First-principles data

Na3Sr3GaP4 (space group P63mc); r2SCAN+rVV10; switching energy barrier ΔE (upper limit) 54.9 meV per atom; potential-well depth of the polar phase (upper limit) 54.9 meV per atom; total-energy difference E(nonpolar reference) − E(polar) 54.9 meV per atom
ZnN₂H₄Te (space group P2₁, No. 4); r2SCAN+rVV10; switching energy barrier ΔE (upper limit) 384 meV per atom; potential-well depth of the polar phase (upper limit) 131 meV per atom; total-energy difference E(nonpolar reference) − E(polar) 131 meV per atom
Bi₂₅VO₄₀ (space group C2, No. 5); r2SCAN; switching energy barrier ΔE (upper limit) 77.5 meV per atom; potential-well depth of the polar phase (upper limit) 77.5 meV per atom; upper limit of the intrinsic coercive field 136 MV/cm; total-energy difference E(nonpolar reference) − E(polar) 77.5 meV per atom